Simulation summary

Within MACE-MPA-0 (machine-learned potential), Sr2Sb2O5 (space group C2/m) is found to have a formation energy from the elements of -2.1 eV/atom.
YAgSn₂S₄ (space group P2/m) (-1% uniaxial strain along [001]) was studied in r2SCAN, where its wavenumber of the lowest-lying optical phonon at the Brillouin zone centre (negative if imaginary) equals -47.62 1/cm.
a triclinic HZO (001) [baddeleyite (001)]/rhombohedral barium hexafluorosilicate (101̄0) junction was studied in r2SCAN+rVV10 with HSE06 band edges, where its E_v(HfZrO₄) - E_v(BaSiF₆) equals 3.02 eV and its E_c(HfZrO₄) - E_c(BaSiF₆) equals -1.93 eV.
Within r2SCAN+U, KCe(SO₄)₂·H₂O (space group P2₁/c) is found to have a principal EFG component V_zz at the K site of -1.68 ×10²¹ V/m², an EFG asymmetry parameter η at the K site of 0.23, a magnitude of the K quadrupole coupling constant of 2.45 MHz and a maximum potassium nuclear quadrupole resonance (NQR) frequency of 1.24 MHz.
Sr2SF2 (space group P-3m1) was studied in r2SCAN, where its magnitude of the S quadrupole coupling constant equals 2.16 MHz, its maximum sulfur nuclear quadrupole resonance (NQR) frequency equals 1.08 MHz, its principal EFG component V_zz at the F site equals -0.92 ×10²¹ V/m² and its EFG asymmetry parameter η at the F site equals 0.00.
Within r2SCAN, Y3MnNi8 (space group R3m) is found to have a calculated bandgap energy of 0.0 eV.
The vacancy-Zr pair (V_O–Zr_Hf) in ferroelectric orthorhombic HfO₂ was studied in HSE06, where its (+1/+2) level relative to the valence band maximum equals 3.69 eV, its (+1/+2) level's depth below the conduction band minimum equals 2.40 eV, its (0/+1) level relative to the valence band maximum equals 3.83 eV, its (0/+1) level's depth below the conduction band minimum equals 2.25 eV, its (-1/0) level relative to the valence band maximum equals 5.21 eV and its (-1/0) level's depth below the conduction band minimum equals 0.87 eV.
orthorhombic LaYO3 (space group Pnma) was studied in an optimally tuned hybrid (PBE-based, with a spin-orbit correction), where its offset of the lowest direct gap above the band gap, calculated with the optimally tuned hybrid equals 0.03 eV.
Within r2SCAN, Sc₄AuGeC (space group Cmcm) is found to have a Sc 3d orbital occupancy per atom of 1.8, a barycentre of the filled part of the Sc 3d band referenced to the Fermi energy of -1.98 eV, an Au 5d orbital occupancy per atom of 9.6, a barycentre of the filled part of the Au 5d band referenced to the Fermi energy of -4.90 eV, a Ge 4s orbital occupancy per atom of 1.5 and a barycentre of the filled part of the Ge 4s band referenced to the Fermi energy of -8.31 eV.
RbTlI₂Br₂ (space group Ama2) was studied in derived from DFT (r2SCAN), where its energy gap E_g of the r²SCAN calculation used as input to G₀W₀ equals 2.34 eV.
Ni12IrGe3 (space group P4/mmm) was studied in r2SCAN, where its electronic DOS at the Fermi energy equals 0.81 per eV per atom.
Au₂HgSiSSe₃ (space group Cm) was studied in revM11, where its calculated lowest direct band-gap energy E_dir equals 5.872 eV.
MoRhP (space group P6̄2m) was studied in r2SCAN, where its electronic DOS at the Fermi energy equals 0.37 per eV per atom.
Mo replacing vanadium in BaAg₂MgV₂O₈ (space group P3̄) was studied in r2SCAN with HSE06 band edges, where its unpaired electron count at charge +1 equals 0.00, its unpaired electron count at charge 0 equals 1 and its unpaired electron count at charge -1 equals 0.00.
GdMn₂O₅ (space group Pbam) (at 300 K) was studied in r2SCAN+U, where its median free path ℓ of the phonons that carry heat equals 110 nm, its median speed of heat-carrying phonons equals 3.3 km s⁻¹ and its median τ_ph (heat carriers) equals 24 ps.
MnFe4Pt3 (space group Pm) (+2% biaxial strain in the (001) plane, other dimensions held) was studied in PBEsol, where its magnetization M equals 0.0 μ_B/atom.
Within r2SCAN+rVV10, RbMnPaSe₃ (space group Cmcm) is found to have a net magnetization of 0.20 T and a spin polarization of the density of states at the Fermi level of -100 %.
C₁₁H₁₂N₄ (space group C2/c) was studied in r2SCAN with spin–orbit coupling, where its valence-band spin-splitting energy equals 0.00 meV, its spin-splitting coefficient α_VB equals 0.00 eV Å, its conduction-electron spin splitting equals 0.00 meV and its conduction band spin splitting parameter α_c equals 0.00 eV Å.
Pt₂RhTe₆ (space group P3̄1m) was studied in r2SCAN+rVV10, where its G-modulus equals 36.9 GPa, its elastic modulus (E) equals 91.7 GPa, its Poisson's ratio ν equals 0.24, its mass density equals 9.44 g/cm³, its K equals 51.5 GPa and its universal anisotropy equals 1.7.
Na₂InGaF₆ (space group R3) was studied in r2SCAN shifted to the HSE06 gap, where its zero-frequency electronic refractive index equals 1.59, its ε_∞ equals 2.52, its n at 589 nm equals 1.62, its long-wavelength birefringence equals 0.010, its double refraction for 589 nm light equals 0.019 and its V_d equals 22.
Within r2SCAN, gunningite (ZnSO₄·H₂O) is found to have a principal EFG component V_zz at the Zn site of 2.38 ×10²¹ V/m², an EFG asymmetry parameter η at the Zn site of 0.28, a magnitude of the Zn quadrupole coupling constant of 7.01 MHz, a maximum zinc nuclear quadrupole resonance (NQR) frequency of 2.07 MHz, a principal EFG component V_zz at the H site of 3.11 ×10²¹ V/m² and an EFG asymmetry parameter η at the H site of 0.07.
In6TeO12 (space group R-3) was studied in r2SCAN, where its volume per atom equals 12 Å^3/atom.
BeCdSi₂As₄ (space group I4̄) was studied in LDA (remark: without LO-TO splitting), where its highest optical phonon frequency at Γ equals 492 1/cm.
Within r2SCAN, CaGeF (space group R3̄m) (at 600 K) is found to have a phononic part of the thermal conductivity of 2.1 W/mK, a phonon thermal conductivity of the isotopically pure crystal of 2.1 W/mK, a κ_ph with boundary scattering for 100 nm grains of 1.7 W/mK, a phononic thermal diffusivity of 0.93 mm²/s, a constant-volume heat capacity of 2.21 MJ/(m³ K) and an anharmonic linewidth/frequency (heat-capacity-weighted, %) of 7.9.